Calculated properties

1. Be1 Cd4 S5 [I-4], Be vacancy (VBe), in the growth that favours it most: r2SCAN with HSE06 band edges (remark: further charges may be stable) ΔH_f (E_F = E_VBM + E_g/2) 2.09 eV